Simulation summary

CsTl$_2$InF$_6$ (R$\bar{3}$m, No. 166) / DFT (r2SCAN) / effective mass of electrons: 0.73 m0
CeCdPN (R$\bar{3}$m, No. 166) / DFT (r2SCAN) / effective mass of electrons: 3.50 m0
KMnSbI$_6$ (P312, No. 149) / r2SCAN+U+rVV10 / effective mass of electrons: 1.10 m0
Ba$_2$La$_2$MgTi$_3$O$_{12}$ (P$\bar{3}$, No. 147) / DFT (r2SCAN) / effective mass of electrons: 1.80 m0
Ba$_2$YCr$_3$O$_7$ (Pmmm, No. 47) / r2SCAN+U / effective mass of electrons: 1.50 m0
LiGaGeO$_4$ (I$\bar{4}$, No. 82) / DFT-PBEsol / effective mass of electrons: 0.42 m0
Tl2GaTiBr6 (P-1) / r2SCAN+U+rVV10 / effective mass of electrons: 3.40 m0
C$_5$H$_5$F$_5$O$_2$Zn (P$\bar{1}$, No. 2) / r2SCAN+rVV10 / effective mass of electrons: 33.00 m0
Li2CoSiO4 (Pmn21) / r2SCAN+U / effective mass of electrons: 21.00 m0
ScO2 (C2/m), -1.2% biaxial strain in the (001) plane / BLYP / effective mass of electrons: 1.50 m0
TlAgAlF$_7$ (Imma, No. 74) / r2SCAN+rVV10, without spin-orbit coupling, over all directions / effective mass of electrons: 0.70 m0
Na2Cd3Br8 (C2/m) / r2SCAN+rVV10 / effective mass of electrons: 0.33 m0
Na$_2$MgGeS$_4$ (I$\bar{4}$2m, No. 121) / BLYP+D3 / effective mass of electrons: 0.61 m0
Sr$_2$SnSeS$_3$ (Ama2, No. 40) / r2SCAN+rVV10 / effective mass of electrons: 0.52 m0
Ca$_2$Zn(BO$_3$)$_2$ (C2/m, No. 12) / DFT (r2SCAN) / effective mass of electrons: 0.49 m0
Pb2HfTiO6 (I4mm) / DFT (r2SCAN) / effective mass of electrons: 1.10 m0
strontium metaniobate (SrNb$_2$O$_6$) (C2/m, No. 12) / DFT (r2SCAN) / effective mass of electrons: 1.30 m0
CaGd2Te4 (P2/m) / r2SCAN+rVV10 / effective mass of electrons: 0.42 m0
Mo2Se3Te (R3m) / MN15-L / effective mass of electrons: 0.74 m0
Gd$_2$MnN$_3$ (Immm, No. 71) / DFT (r2SCAN) / effective mass of electrons: 1.00 m0
CsIF$_4$ (I4/mcm, No. 140) / DFT (r2SCAN) / effective mass of electrons: 1.10 m0
AgCu$_2$PSe$_4$ (I$\bar{4}$2m, No. 121) / DFT (r2SCAN) / effective mass of electrons: 0.11 m0
K2Y2PuS6 (C2/m) / r2SCAN+rVV10 / effective mass of electrons: 8.10 m0
Ca$_2$FeO$_3$Br (P4/nmm, No. 129) / r2SCAN+U+rVV10 / effective mass of electrons: 20.00 m0